{"formula": "Rb2Ga2O(OH)6", "sg": "Aea2", "xc": "r2SCAN meta-GGA", "electron effective mass along the b axis [m_0]": 0.44, "electron effective mass along a [m_0]": 0.46, "me* along c [m_0]": 0.46}
{"formula": "triclinic C11H17N5S2", "sg": "No. 2", "xc": "r²SCAN+rVV10", "electron effective mass at 4° from the a axis [m_0]": 5.3, "conduction-band effective mass 12° off the ac-plane normal [m_0]": 14, "me* (9° from c*) [m_0]": 33}
{"formula": "tetragonal ordered Cs0.5Li0.5Br", "sg": "No. 129", "xc": "r²SCAN+rVV10", "conduction-band effective mass parallel to the ab plane [m_0]": 0.36, "me* along c [m_0]": 0.38}
{"formula": "monoclinic gallium vanadium chloride (GaV2Cl6)", "sg": "No. 12", "xc": "r²SCAN+U+rVV10", "electron effective mass along the b axis [m_0]": 1.7, "electron effective mass along a [m_0]": 39}
{"formula": "monoclinic strontium hafnium vanadium oxide (SrHfV2O8)", "sg": "No. 12", "xc": "r2SCAN meta-GGA", "electron effective mass along the b axis [m_0]": 0.81, "electron effective mass along a [m_0]": 1.2, "me* along c [m_0]": 4.5}
{"formula": "orthorhombic rubidium potassium lead chloride (RbKPb2Cl6)", "sg": "No. 38", "xc": "r²SCAN+rVV10", "electron effective mass along a [m_0]": 0.19, "me* along c [m_0]": 1.4, "electron effective mass along the b axis [m_0]": 1.5}
{"formula": "rhombohedral manganese oxide (MnO2)", "sg": "No. 166", "xc": "r²SCAN+U+rVV10", "conduction-band effective mass parallel to the ab plane [m_0]": 0.84, "me* along c [m_0]": 1.4}
{"formula": "triclinic lanthanum magnesium molybdenum oxide (La4MgMo2O12)", "sg": "No. 2", "xc": "r²SCAN+U", "electron effective mass at 15° from [11−1] [m_0]": 2.7, "electron effective mass at 15° from [111] [m_0]": 3.8, "electron effective mass at 9° from [1−10] [m_0]": 14}
{"formula": "tetragonal strontium nickel sulfide (SrNi2S3)", "sg": "No. 92", "xc": "r2SCAN meta-GGA", "conduction-band effective mass parallel to the ab plane [m_0]": 1.7, "me* along c [m_0]": 0.81}
{"formula": "rhombohedral cobalt titanium fluoride (CoTiF6)", "sg": "No. 148", "xc": "r²SCAN+U", "conduction-band effective mass parallel to the ab plane [m_0]": 38}
{"formula": "monoclinic AcAl(PO4)2", "sg": "No. 12", "xc": "r2SCAN meta-GGA", "electron effective mass along the b axis [m_0]": 0.52, "electron effective mass at 2° from [101] [m_0]": 0.59, "electron effective mass at 8° from [10−1] [m_0]": 0.66}
{"formula": "rhombohedral lead indium uranium sulfide (Pb2InUS6)", "sg": "No. 146", "xc": "r²SCAN+rVV10", "conduction-band effective mass parallel to the ab plane [m_0]": 1.9, "me* along c [m_0]": 13}